First-principles data

ε-tungsten semicarbide by r²SCAN → volume of the conventional unit cell 112.2 Å³, number of atoms in the cell 9
BC₂N (Pmm2, #25) by SevenNet-0+D3(BJ) (machine-learned potential) → unit cell volume (Z = 1) 23.41 Å³, volume per atom 5.853 Å³
Au₂PbP₂ (Cmcm, #63) by PET-OMat-S (machine-learned potential) → unit cell volume 433.7 Å³, number of atoms in the cell 20
Rb₃KFe₂O₈ (P3̄m1, #164) by r2SCAN+U → unit cell volume 255.8 Å³, number of formula units Z 1, volume per atom 18.27 Å³